Y2O2(O2) [C2/m] | DFT (r2SCAN) | depth of the self-trapped hole's level 2.08 eV | hole self-trapping energy 0.81 eV
InSn [P4/nmm], 4 + 4 superlattice | HSE12s | density of states within about 0.4 eV of the Fermi level 0.460 states/eV per atom
ZnAlAsS [R3m] | DFT (r2SCAN) | band centre from the valence band top (filled shells, As 4p) -2.26 eV | electrons per atom (filled shells, S 3p) 5.1 | band centre from the valence band top (filled shells, S 3p) -3.54 eV
lead manganite (PbMnO3) [P2/c] | r2SCAN+U+rVV10 | mean Bader charge (Pb) 1.39 e | mean Bader charge (Mn) 1.94 e | mean Bader charge (O) -1.11 e
Pt2PdSn6 (10-10) [P-3m1], 3.9 Å film | DFT-PBEsol | density of states within about 0.2 eV of the Fermi level 0.477 states/eV per atom
Ni5GeS2 [I4/mmm], Br_S center, 1 in 8 | DFT (r2SCAN) (remark: doubtful: the cells may be in different spin or electronic states, so their differences needn't come from the stated change) | density of states within about 0.4 eV of the Fermi level 0.534 states/eV per atom | net spin moment of the cell 4.903 μB
CsCuHgCl4 [P21/m] | r2SCAN+rVV10 | field gradient's asymmetry (Cs) 1 | quadrupole coupling size (Cs) 0.190 MHz | highest NQR line (Cs) 0.036 MHz | field gradient Vzz (Cu) 8.53 ×10²¹ V/m² | field gradient's asymmetry (Cu) 0.47
Li2CdSnS4 [Pmn21], S vacancy, site 2a at 0 0.68 0.63 | r2SCAN with HSE06 band edges (remark: further charges may be stable) | zero phonon line (electron capture at charge +2) 1.88 eV | relaxation energy (electron capture at charge +2) 1.13 eV | mean phonon energy (electron capture at charge +2) 21 meV | lower bound on the Huang Rhys factor (electron capture at charge +2) 54.1 | classical barrier to nonradiative capture (electron capture at charge +2) 0.12 eV | emission peak if radiative (electron capture at charge +2) 0.75 eV